{"compound": "Au2AgY4", "space_group": "R-3m", "method": "r2SCAN", "ε′(633 nm)": -5.3, "ε_2 at 633 nm": 7.1}
{"compound": "Ga3Co4Nb", "space_group": "R-3m", "method": "r2SCAN", "ε′(633 nm)": 11, "ε_2 at 633 nm": 24}
{"compound": "Ir6Zr5Mg", "space_group": "Immm", "method": "r2SCAN", "ε′(633 nm)": -1.5, "ε_2 at 633 nm": 23}
{"compound": "pentamagnesium digallide", "space_group": "Ibam", "method": "r2SCAN", "ε′(633 nm)": -26, "ε_2 at 633 nm": 41}
{"compound": "HfMg4", "space_group": "I4/mmm", "method": "r2SCAN", "ε′(633 nm)": -11, "ε_2 at 633 nm": 27}
{"compound": "In2PtNi3Y2", "space_group": "P3m1", "method": "r2SCAN", "ε′(633 nm)": -4.6, "ε_2 at 633 nm": 13}
{"compound": "Al5Ni3Zr2", "space_group": "Cmc21", "method": "r2SCAN", "ε′(633 nm)": 0.49, "ε_2 at 633 nm": 22}
{"compound": "CaScPd2Ga2", "space_group": "P-3m1", "method": "r2SCAN", "ε′(633 nm)": 0.54, "ε_2 at 633 nm": 11}
{"compound": "Ni2Y3Ge4", "space_group": "C2/m", "method": "r2SCAN", "ε′(633 nm)": -0.17, "ε_2 at 633 nm": 12}
{"compound": "Re4SmSi2", "space_group": "P42/mnm", "method": "r2SCAN", "ε′(633 nm)": 12, "ε_2 at 633 nm": 21}